Computed values

Pd2Nb (Immm); optB88-vdW; cell volume V (6 atoms): 95.55 Å³; volume per atom: 15.92 Å³
PdIrSi2 (Pmc2_1); PBE; cell volume V (8 atoms): 118.3 Å³
RuCrZrTi (P4mm); MACE-MPA-0 (machine-learned potential); cell volume V: 63.14 Å³; number of atoms in the cell: 4
Zr2Si3 (Fmmm); r²SCAN; cell volume V (40 atoms): 686.0 Å³